Simulation summary

[r2SCAN+rVV10] Ba2PbSbAs [P21/m]: E_form = -0.97 eV atom⁻¹
[r2SCAN+U shifted to the HSE06 gap] MgMn5Cr(PO4)6 [P1]: long-wavelength refractive index = 1.78, electronic part of the relative permittivity (εel) = 3.16, n(589 nm) = 1.83, optical birefringence (λ → ∞) = 0.118, 589 nm birefringence = 0.154, Abbe number = 16
[DFT-r2SCAN] Hf3Zr3TaN8 [R-3m]: average net Bader charge per Hf atom = 2.21 e, average net Bader charge per Zr atom = 2.03 e, average net Bader charge per Ta atom = 2.34 e, average net Bader charge per N atom = -1.88 e
[r2SCAN+rVV10] Ga0.733Ru0.267Sb [F-43m], random alloy: cell volume per atom = 27.5 A^3/atom
[r2SCAN+rVV10] ordered BaTe0.8Se0.2 [Immm], T/K = 300: wavenumber below which modes carry 50% of the heat in a polycrystal with 100 nm grains = 52 cm⁻¹, wavenumber below which modes carry 90% of the heat in a polycrystal with 100 nm grains = 88 cm⁻¹
[DFT-HSE06] Sc3HfZn4 [P4/mmm]: E_form = -0.34 eV atom⁻¹
[r2SCAN+rVV10] ordered Sr0.75Ca0.25Se [Cmmm], T/K = 600: lattice thermal conductivity along the a axis within a single 100 nm grain = 3.0 W/mK, lattice thermal conductivity κL of an individual 100 nm crystallite along the b axis = 2.8 W/mK, κL along c in a single 100 nm grain = 3.3 W/mK
[r2SCAN+rVV10 shifted to the HSE06 gap] SrPb2P2 [R-3m]: long-wavelength refractive index = 3.65, electronic part of the relative permittivity (εel) = 13.3, n(589 nm) = 4.14, optical birefringence (λ → ∞) = 0.119, 589 nm birefringence = 0.802, direct-transition absorption onset at α = 1 × 10⁴ cm⁻¹ = 0.89 eV
[DFT-r2SCAN] Sc5HfN5 [C2/m]: E_form = -1.97 eV atom⁻¹
[DD-RSH-CAM] LiInMo3O8 [P3m1], vacant O site (Va(O)), crystallographic site 3d, (x, y, z) = (0.16, 0.84, 0.78): ε(1+/2+) − Ev = 1.36 eV, Ec − ε(1+/2+) = 1.78 eV, ε(0/1+) − Ev = 1.46 eV, Ec − ε(0/1+) = 1.68 eV, ε(1-/0) − Ev = 2.42 eV, Ec − ε(1-/0) = 0.72 eV
[DFT-r2SCAN] ScMgNiRh [P4mm]: ε1 at 633 nm = -7.9, Im(ε) at 633 nm = 12
[HSE06+SOC] Ag2Ga2SeS3 [C2], holes: thermoelectric power at 300 K and a carrier density of 1e+18 cm⁻³ = 503 μV/K, thermoelectric power at 300 K and a carrier density of 1e+19 cm⁻³ = 312 μV/K, thermoelectric power at 300 K and a carrier density of 1e+20 cm⁻³ = 163 μV/K, thermoelectric power at 300 K and a carrier density of 1e+21 cm⁻³ = 82 μV/K